amorphous Si0.58Al0.31Zr0.11O1.85 was studied in r²SCAN (remark: a learned potential made the glass), where its ε(0) equals 6.30.

Within r²SCAN, amorphous Si0.4Te0.38Sb0.22 (remark: a learned potential made the glass) is found to have an ε(0) of 16.831.

amorphous Si0.76Al0.16B0.08Ox was studied in r²SCAN (remark: a learned potential made the glass), where its ε(0) equals 4.190.

Within r²SCAN, amorphous Zr0.79Nb0.21Ox (remark: a learned potential made the glass) is found to have an ε(0) of 24.056.

amorphous Hf0.64Lu0.3Ti0.06O1.85 was studied in r²SCAN (remark: a learned potential made the glass), where its ε(0) equals 18.4.

amorphous silicon yttrium oxynitride (Si0.86Y0.14O0.663N0.844) was studied in r²SCAN (remark: a learned potential made the glass), where its ε(0) equals 8.951.

Within r²SCAN, amorphous silicon lanthanum oxynitride (Si0.8La0.2O0.551N0.899) (remark: a learned potential made the glass) is found to have an ε(0) of 11.980.

Within r²SCAN, amorphous silicon aluminum oxynitride (Si0.87Al0.13O0.888N0.698) (remark: a learned potential made the glass) is found to have an ε(0) of 6.43.